{"compound": "monoclinic sodium magnesium protactinium telluride Na₃Mg₂PaTe₆", "space_group": "C2/m", "method": "r2SCAN+rVV10", "conventional cell volume [Å³]": 708.5, "number of atoms in the cell": 24}
{"compound": "GaBAs2", "space_group": "P-6m2", "method": "rev-vdW-DF2", "cell volume [Å³]": 93.62, "number of atoms in the cell": 4}
{"compound": "tetragonal iron aluminum boride Fe₂AlB₂", "space_group": "P4/mbm", "method": "r²SCAN", "conventional cell volume [Å³]": 88.00, "number of formula units Z": 2, "volume per atom [Å³]": 8.800}
{"compound": "antiperovskite Ti₃InN", "method": "GGA-PBEsol", "cell volume V (5 atoms) [Å³]": 71.51}
{"compound": "trigonal Ga₄N₃As", "space_group": "P3m1", "method": "HSE06", "cell volume V [Å³]": 110.2, "number of formula units Z": 1, "volume per atom [Å³]": 13.77}
{"compound": "monoclinic calcium platinum silicide CaPtSi", "space_group": "P2₁/c", "method": "r²SCAN", "unit cell volume [Å³]": 238.6, "number of atoms in the cell": 12, "volume per atom [Å³]": 19.88}
{"compound": "LaMgNi4", "space_group": "F-43m", "method": "BEEF-vdW", "cell volume V (24 atoms) [Å³]": 372.7}
{"compound": "PbSb2Te4", "space_group": "R-3m", "method": "HSE06+D3", "unit cell volume (hexagonal axes) [Å³]": 652.7, "number of formula units Z": 3}
{"compound": "triclinic nickel molybdenum oxide NiMoO₃", "space_group": "P1̄", "method": "r²SCAN", "conventional cell volume (Z = 2) [Å³]": 103.2, "volume per atom [Å³]": 10.32}
{"compound": "rhombohedral TlSbSe₂", "space_group": "R3̄m", "method": "r2SCAN+rVV10", "volume of the conventional unit cell (hexagonal axes) [Å³]": 338.2, "number of formula units Z": 3}
{"compound": "monoclinic hafnium tin oxide Hf₇Sn₃O₂₀", "space_group": "P2/c", "method": "r2SCANh", "cell volume [Å³]": 724.2, "number of atoms in the cell": 60}
{"compound": "Li2Ca6Mg3ZrS12", "space_group": "C2/m", "method": "r2SCAN+rVV10", "unit cell volume [Å³]": 966.2, "number of formula units Z": 2}
{"compound": "trigonal rubidium lead fluoride Rb₂PbF₆", "space_group": "P3̄m1", "method": "r2SCAN0", "unit cell volume (9 atoms) [Å³]": 155.0}
{"compound": "LaNi4Cu", "space_group": "F-43m", "method": "HISS", "unit cell volume (24 atoms) [Å³]": 338.0, "volume per atom [Å³]": 14.09}
{"compound": "tetragonal Mg-Ti-Zn compound MgTiZn", "space_group": "P4/nmm", "method": "GGA-PBEsol", "conventional cell volume [Å³]": 103.4, "number of formula units Z": 2}
{"compound": "tetragonal AgCuZnSnTe₄", "space_group": "I4̄", "method": "r2SCANh", "unit cell volume (Z = 2) [Å³]": 484.0}
{"compound": "monoclinic C₆H₁₄F₂MoN₂O₄", "space_group": "C2/c", "method": "r2SCAN+rVV10", "volume of the conventional unit cell [Å³]": 1053, "number of atoms in the cell": 116}
{"compound": "orthorhombic sodium copper silver antimonide Na₄CuAgSb₂", "space_group": "Pmma", "method": "r2SCAN+rVV10", "unit cell volume [Å³]": 396.8, "number of formula units Z": 2, "volume per atom [Å³]": 24.80}
{"compound": "BiGa2Te4", "space_group": "P4/nnc", "method": "r2SCAN+rVV10", "unit cell volume (Z = 4) [Å³]": 921.8}
{"compound": "w-InN", "method": "PET-OMat-S (machine-learned potential)", "cell volume V (4 atoms) [Å³]": 64.35}
{"compound": "tetragonal V-Co compound V₂Co", "space_group": "I4/mcm", "method": "r²SCAN", "unit cell volume (Z = 4) [Å³]": 148.7}
{"compound": "Mg2SnMoSe6", "space_group": "P1", "method": "r2SCAN+rVV10", "volume of the unit cell [Å³]": 1885, "number of formula units Z": 8}
{"compound": "tetragonal NaGaSi₂O₆", "space_group": "P4̄", "method": "r²SCAN", "cell volume V (Z = 2) [Å³]": 289.6}
{"compound": "K2LiSb", "space_group": "R3m", "method": "optB88-vdW", "unit cell volume (hexagonal axes, 12 atoms) [Å³]": 391.6}
{"compound": "cubic calcium lead selenide CaPb₃₁Se₃₂", "space_group": "Pm3̄m", "method": "r2SCAN+rVV10", "cell volume [Å³]": 1847, "number of formula units Z": 1}
{"compound": "orthorhombic cadmium mercury zinc sulfide CdHgZnS₃", "space_group": "Imm2", "method": "PET-OMAD-S (machine-learned potential)", "cell volume [Å³]": 275.1, "number of atoms in the cell": 12, "volume per atom [Å³]": 22.93}
{"compound": "rhombohedral Cu₃TaSe₃Te", "space_group": "R3m", "method": "AM05", "unit cell volume (hexagonal axes, Z = 3) [Å³]": 555.5}
{"compound": "cubic Co", "space_group": "Im3̄m", "method": "PET-OMat-S (machine-learned potential)", "conventional cell volume [Å³]": 22.02, "number of atoms in the cell": 2}
{"compound": "cubic barium calcium oxide BaCa₃O₄", "space_group": "Pm3̄m", "method": "rigid-ion Morse (force field)", "unit cell volume [Å³]": 124.4, "number of formula units Z": 1}
{"compound": "RbTaSBr4", "space_group": "C2", "method": "HSE06+D3", "remark": "doubtful: it relaxed to a cell whose proportions differ from the given one's by over 8%", "volume of the unit cell [Å³]": 471.9, "number of formula units Z": 2}
{"compound": "tetragonal CsCd₄As₂I₃", "space_group": "P4̄m2", "method": "r²SCAN", "cell volume [Å³]": 365.2, "number of formula units Z": 1}
{"compound": "orthorhombic Cu-Au compound Cu₂Au", "space_group": "Cmmm", "method": "r²SCAN", "cell volume V [Å³]": 162.7, "number of atoms in the cell": 12}